AlRh2O6 (space group P42/mnm) by r²SCAN -> hull distance 41 meV atom⁻¹, E_coh 5.02 eV/atom, density of states at the Fermi level 0.31 per eV per atom, band-structure Sommerfeld coefficient γ_band 6.66 mJ/(mol K²), calculated density 6.15 g/cc
tetragonal Sc-Pd-In compound Sc3Pd12In (space group No. 123) by r²SCAN -> hull distance 3 meV atom⁻¹, E_coh 4.75 eV/atom, density of states at the Fermi level 0.62 per eV per atom, band-structure Sommerfeld coefficient γ_band 23.4 mJ/(mol K²), calculated density 10.05 g/cc
cubic Mg-Hf-Pt-Zn compound MgHfPtZn (space group No. 216) by r²SCAN -> hull distance 26 meV atom⁻¹, E_coh 4.49 eV/atom, density of states at the Fermi level 0.48 per eV per atom, band-structure Sommerfeld coefficient γ_band 4.56 mJ/(mol K²), calculated density 11.4 g/cc, heat of formation with spin-orbit effects included -0.679 eV/atom
hexagonal calcium nickel zinc phosphide (Ca2NiZn2P3) (space group No. 194) by r²SCAN -> hull distance 31 meV atom⁻¹, E_coh 3.64 eV/atom, density of states at the Fermi level 0.25 per eV per atom, band-structure Sommerfeld coefficient γ_band 4.80 mJ/(mol K²), calculated density 4.08 g/cc